First-principles data

crystal; space group; method; N 2p orbital occupancy per atom; nitrogen 2p band centre (filled states only, valence band top at zero) [eV]; Cl 3p orbital occupancy per atom; chlorine 3p band centre (filled states only, valence band top at zero) [eV]
C13H18ClNO; P-1; r2SCAN+rVV10; 3.3; -4.83; 4.9; -2.68